Calculations on S4 Ta1 V1 in P-1 with DFT (PBEsol) yield a unit cell volume of 418.8 Å³, a number of atoms in the cell of 24 and a volume per atom of 17.45 Å³.
Calculations on Cs1 F2 Fe1 H1 O4 P1 in C222_1 with r2SCAN+U yield a unit cell volume of 1144 Å³ and a number of atoms in the cell of 80.
With PET-OMat-S (machine-learned potential), we obtain for Co1 Nb1 O4 in Cmmm a unit cell volume (12 atoms) of 127.9 Å³.
With rev-vdW-DF2, we obtain for Hf1 S6 Se2 Sn3 in P3m1 a unit cell volume of 284.5 Å³ and a number of formula units Z of 1.
With DFT (PBEsol), we obtain for Al1 Zn1 in Pm-3m a unit cell volume (Z = 1) of 31.18 Å³ and a volume per atom of 15.59 Å³.
Calculations on Ca1 P4 Pd4 Ti1 in C2/m with DFT (PBE) yield a unit cell volume of 322.5 Å³ and a number of formula units Z of 2.
Calculations on K4 S1 Se1 in P4/mmm with r2SCAN meta-GGA yield a unit cell volume of 214.9 Å³ and a number of formula units Z of 1.
Calculations on ZrCr2H4 in I41/a with r2SCAN meta-GGA yield a unit cell volume of 242.5 Å³, a number of atoms in the cell of 28 and a volume per atom of 8.660 Å³.
Calculations on As1 Ir1 Te1 in Pca2_1 with HSE06 hybrid DFT yield a unit cell volume of 234.9 Å³ and a number of formula units Z of 4.
With r2SCAN+rVV10, we obtain for Al1 Fe1 La1 in P4/nmm a unit cell volume (6 atoms) of 130.1 Å³.
Calculations on Ba1 Se3 W1 in Pm-3m with r2SCAN meta-GGA yield a unit cell volume (Z = 1) of 127.3 Å³ and a volume per atom of 25.47 Å³.
Calculations on Cr3 V1 in Fm-3m with DFT-LDA yield a unit cell volume (Z = 4) of 179.6 Å³.
Calculations on GaSnON in Pca21 with r2SCAN+rVV10 yield a unit cell volume of 249.8 Å³, a number of formula units Z of 4 and a volume per atom of 15.61 Å³.
With r2SCAN meta-GGA, we obtain for Al1 Ga2 P1 Te3 in Cm a unit cell volume (Z = 2) of 391.2 Å³ and a volume per atom of 27.94 Å³.
Calculations on Mo1 Nb2 Ru1 in P4/mmm with r2SCAN meta-GGA yield a unit cell volume of 64.95 Å³ and a number of atoms in the cell of 4.
Calculations on La1 Re1 Ru1 Si2 in I-4m2 with r2SCAN meta-GGA yield a unit cell volume (Z = 2) of 182.3 Å³.